Task: estimate the DFT-r2SCAN result for Y3Sb5O12 (I-43m).
Answer: single-crystal elastic constant C11 147 GPa, single-crystal elastic constant C12 34.1 GPa and single-crystal elastic constant C44 41.9 GPa